compound	space group	system	functional	remark	result
Nb4GeC2P	P-6m2	-	r²SCAN	-	colour CIELAB (L*) 78; colour CIELAB (a*) -1; colour CIELAB (b*) 4; colour CIELAB (C*) 4
TlKS	P3m1	-	N12	-	lowest optical phonon at the zone centre (negative if imaginary) 78.13 cm⁻¹; mean electronic relative permittivity 5.268; long-wavelength refractive index (mean over directions) 2.295; birefringence (extraordinary less ordinary index) -0.253
wurtzite-stannite CZGeS	Pmn21	N incorporated on the S sublattice (N_S), site 2a at 0 0.68 0.36, in the growth that favours it most	r2SCAN with HSE06 band edges	further charges may be stable	formation energy with Fermi level in mid gap 2.25 eV
R-3m SnSb2Te4(0001) on Pm-3m TlCl(110)	-	-	r2SCAN+rVV10 with HSE06 band edges	-	valence offset (film less substrate) 1.09 eV; conduction offset (film less substrate) -0.96 eV
Mn3Cr	Pm-3m	-	PBEsol	-	density of states within about 0.2 eV of the Fermi level 1.317 states/eV per atom; mean Fermi velocity 3.972 10⁵ m/s; shear modulus (Hill average) 111.8 GPa; Young's modulus (Hill average) 298.3 GPa; elastic constant C11 382.3 GPa; elastic constant C12 256.9 GPa
Sc6C2AsSe3	C2/m	-	r²SCAN	-	unscreened plasma energy of free electrons 2.84 eV; least unscreened plasma energy over polarisations 2.31 eV; lowest plasmon 0.92 eV; width of clear window above plasmon 0.11 eV; sunlight absorbed by an opaque piece 65 %; daylight through a 10 nm film 36 %
PdCoHf2	C2/m	-	r²SCAN	-	volume 17 Å³/atom
GaInCr4N2	P-6m2	-	r²SCAN	-	log moment slope with log volume 0.92; hydrostatic bulk modulus 137 GPa
InAsTe3	P21/m	-	r2SCAN+rVV10	-	sunlight absorbed by an opaque piece 47 %; daylight through a 10 nm film 15 %; width of hyperbolic range 0.00 eV; mean interband ε2 from 800 to 2500 nm 9.6
BaAu2Si2	I4/mmm	-	PET-MAD-S 1.6 (machine-learned potential)	-	volume 21 Å³/atom
Mo2Ag6O7ClF3	P3m1	-	r²SCAN	-	electronic permittivity 4.57; ionic permittivity 6.50; refractive index 2.14; birefringence 0.048; reflectance below the gap 0.131; electronic polarisability 36.8 Å³ per formula unit
K3RbN4F2	Cm	at 5 GPa	LDA	-	volume 15 Å³/atom